Crystal  Space group  Case  Theory  Remark  Result
La3GeCl3  I4132  (110) slab  r²SCAN  -  r2SCAN molecular adsorption energy of CH4 -0.23 eV
YAgSe2  C2/m  -  SevenNet-l3i5 (machine-learned potential)  -  atomic volume 26.4 Å³ per atom
CoV2Se4  C2/m  (20-1) slab, Se-terminated, with VSe beneath, from the bulk band edges  HSE  -  surface ionization energy 5.57 eV
hafnium zirconate  Pmmn  -  HSEsol  -  calculated E_g 5.81 eV
La2Ir2In  P4/mbm  -  r²SCAN  -  abs(C_Q) for In 86.5 MHz; highest NQR transition frequency for In 14.4 MHz
BaSeS2  P-421m  electrons  HSE06 + SOC  -  thermopower S with 1e+18 carriers/cm³ at 600 K -557 uV/K; thermopower S with 1e+19 carriers/cm³ at 600 K -361 uV/K; thermopower S with 1e+20 carriers/cm³ at 600 K -184 uV/K; thermopower S with 1e+21 carriers/cm³ at 600 K -95 uV/K
ScPd12Sn3  P4/mmm  -  r²SCAN  -  N_3d(E_F) of Sc in states/(eV·Sc atom) 0.14; N_4d(E_F) of Pd in states/(eV·Pd atom) 0.14; N_5s(E_F) of Sn in states/(eV·Sn atom) 0.017; N_5p(E_F) of Sn in states/(eV·Sn atom) 0.12
TiRu3Al2  P4/mmm  -  r²SCAN  -  modulus of rigidity (G) 112 GPa; Young's modulus E 289 GPa; Poisson's coefficient ν 0.29; crystal density 8.20 g/cc; bulk modulus −V(∂P/∂V) 224 GPa; A_U 0.05
dipotassium hexafluoromanganate  Fm-3m  -  r2SCAN+U  -  Mn–F nearest-neighbor distance 1.81 Å; K–F nearest-neighbor distance 2.88 Å
ScHf2N  P3m1  -  r²SCAN  -  E_hull (compound itself excluded from the hull) 15 meV/atom; density of states at the Fermi level 0.33 per eV per atom
zinc-blende SiGe  -  complex formed by a F interstitial defect and Ge-site B (F(i)–B(Ge)), alloy in an ordered configuration  HSE  B_Ge–F_i can rearrange into a lower defect; F_i can rearrange into a lower defect  complex binding energy (E_F at the CBM, > 0 is attractive) -0.29 eV
CdSnBrCl3  Cmcm  -  r2SCAN+rVV10  -  Cd–Cl nearest-neighbor distance 2.61 Å; Cd–Br nearest-neighbor distance 2.66 Å; Sn–Cl nearest-neighbor distance 2.82 Å
Y3Rh4As4  Immm  -  r²SCAN  -  perceptual lightness L* 74; a* value 0.00; CIE 1976 b* coordinate 0.00; CIE 1976 a,b chroma 0.00
Fm-3m Na2Te(111) on R-3 NiTiO3(0001)  -  -  r2SCAN+rVV10  -  work of separation (WoS) 1.31 J/m^2; minimum atom–atom distance between film and substrate 2.39 Å; interfacial dipole -1.36 eV
TmTl(111) [Pm-3m] on Ti3AlC2(0001) [P63/mmc]  -  -  r2SCAN+rVV10  -  work of separation (WoS) 2.84 J/m^2; minimum atom–atom distance between film and substrate 2.91 Å; ΔΦ (film relative to the substrate) -0.62 eV
amorphous Si0.38Ba0.28Pb0.22Te0.12O1.5  -  -  r2SCAN+rVV10  a learned potential made the glass  mass per unit volume 5.157 g/cc; elastic modulus 40.410 GPa; average cation coordination number 5.110; average bond length d_avg 2.292 Å; formation energy per atom (E_form) -2.539 eV/atom
Lu3B5O12  Pmna  -  r²SCAN  -  electron density-of-states effective mass 1.1 mₑ; CB effective density of states at 300 K 2.7e+19 per cm³; energy separation between the two lowest conduction bands 0.15 eV; hole eff. mass 7.4 mₑ; hole DOS effective mass 8.6 mₑ; valence-band effective DOS at 300 K 6.3e+20 per cm³
CaAg3Rh4O12  Im-3  -  r²SCAN  -  η_Q(O) 0.13; abs(C_Q) for O 8.53 MHz; highest NQR transition frequency for O 2.55 MHz
CsLaGe2Br8  P-1  -  r2SCAN+rVV10  -  calculated smallest valence-to-conduction band separation at the same k-point 3.29 eV
ZrNbV4  F-43m  -0.5% uniaxial strain along [111]  HSE  -  atomic volume 15.5 Å³ per atom
Ni8Sn2Sb  Immm  -  DFT-LDA  doubtful: it includes the strain energy of another functional's geometry  formation energy from the elements -0.08 eV/atom
Ni2Ir  Pnma  -  r²SCAN  -  magnitude of the Ir spin magnetic moment with spin-orbit coupling 0.66 μ_B; total spin moment M_spin with spin–orbit coupling (SOC) 2.22 μB per formula unit
Nb3TeIBr3Cl3  Cm  -  r2SCAN, static, by perturbation theory  -  largest zero-frequency second-harmonic coefficient d for co-polarized fields 307.09 pm/V; static Kurtz–Perry effective NLO coefficient d_KP 129.19 pm/V
MoFeP  Pnma  -  r²SCAN  -  K_0 284 GPa